DFT results

Experimentally, ZnTiO3 (R-3) has a density of 5.12 g/cm³ (298 K). When ZnTiO₃ (Pnma) is calculated with r2SCAN meta-GGA, the density is 5.373 g/cm³, the mean distance to the nearest neighbour is 1.969 Å, the lattice constant a is 5.204 Å, the lattice constant b is 7.506 Å, the lattice constant c is 5.103 Å and the mean distance from the Zn site to its 8 nearest neighbours is 2.341 Å.

When Li₂ZnGeO₄ (Pmn2₁) is calculated with r2SCANh (remark: without LO-TO splitting), the highest zone-center phonon frequency is 779 cm⁻¹.